Task: estimate the PET-MAD, harmonic, at constant volume, on a structure that the potential relaxed and DFT didn't result for GaNbO2 [P-6m2].
Answer: lattice specific heat Cv at 298 K (harmonic phonons, ML potential) 78.0 J/(mol K)

Task: estimate the PET-MAD, harmonic, at constant volume, on a structure that the potential relaxed and DFT didn't result for Li2IrTeSe5 [P2_1/c].
Answer: lattice specific heat Cv at 298 K (harmonic phonons, ML potential) 210.6 J/(mol K)

Task: estimate the PET-MAD, harmonic, at constant volume, on a structure that the potential relaxed and DFT didn't result for Sc2SnSiSe6 [P-1].
Answer: lattice specific heat Cv at 298 K (harmonic phonons, ML potential) 233 J/(mol K)

Q: What does PET-OMat, harmonic, at constant volume, on a structure that the potential relaxed and DFT didn't give for ZrVGe2 [P4/nmm]?
A: The lattice specific heat Cv at 298 K (harmonic phonons, ML potential) is 92.8 J/(mol K).

Task: estimate the a learned potential, harmonic, at constant volume, without any electrons' part, on a structure that the potential relaxed and DFT didn't result for GdZn3N16H32SeCl7 [Pm].
Answer: lattice specific heat Cv at 298 K (harmonic phonons, ML potential) 678 J/(mol K)

Task: estimate the PET-OMat, harmonic, at constant volume, on a structure that the potential relaxed and DFT didn't result for VMoF8 [P2_1/c].
Answer: lattice specific heat Cv at 298 K (harmonic phonons, ML potential) 206 J/(mol K)

Q: What does PET-MAD, harmonic, at constant volume, on a structure that the potential relaxed and DFT didn't give for Ir3BSb [P-1]?
A: The lattice specific heat Cv at 298 K (harmonic phonons, ML potential) is 110.0 J/(mol K).

Task: estimate the a learned potential, harmonic, at constant volume, on a structure that the potential relaxed and DFT didn't result for SrAlNbO5 [C2/c].
Answer: lattice specific heat Cv at 298 K (harmonic phonons, ML potential) 145.6 J/(mol K)

Task: estimate the PET-OMat, harmonic, at constant volume, on a structure that the potential relaxed and DFT didn't result for GeV2S5 [P-4m2].
Answer: lattice specific heat Cv at 298 K (harmonic phonons, ML potential) 176.0 J/(mol K)

Q: What does PET-MAD, harmonic, at constant volume, on a structure that the potential relaxed and DFT didn't give for InTi4N5 [R-3m]?
A: The lattice specific heat Cv at 298 K (harmonic phonons, ML potential) is 188 J/(mol K).

Q: What does PET-MAD, harmonic, at constant volume, on a structure that the potential relaxed and DFT didn't give for Ir3Cu5 [P4/nmm]?
A: The lattice specific heat Cv at 298 K (harmonic phonons, ML potential) is 190.4 J/(mol K).

Q: What does PET-MAD, harmonic, at constant volume, on a structure that the potential relaxed and DFT didn't give for Ta2ON2 [Cmc2_1]?
A: The lattice specific heat Cv at 298 K (harmonic phonons, ML potential) is 93.5 J/(mol K).

Q: What does PET-MAD, harmonic, at constant volume, on a structure that the potential relaxed and DFT didn't give for Pb7C2 [P2_1/m]?
A: The lattice specific heat Cv at 298 K (harmonic phonons, ML potential) is 190.8 J/(mol K).

Q: What does PET-OMat, harmonic, at constant volume, on a structure that the potential relaxed and DFT didn't give for IrMoO5 [P-1]?
A: The lattice specific heat Cv at 298 K (harmonic phonons, ML potential) is 128.1 J/(mol K).

Q: What does PET-MAD, harmonic, at constant volume, on a structure that the potential relaxed and DFT didn't give for Hf7Si [Fmmm]?
A: The lattice specific heat Cv at 298 K (harmonic phonons, ML potential) is 190.4 J/(mol K).

Q: What does a learned potential, harmonic, at constant volume, on a structure that the potential relaxed and DFT didn't give for Y3Pd2 [R-3]?
A: The lattice specific heat Cv at 298 K (harmonic phonons, ML potential) is 121.5 J/(mol K).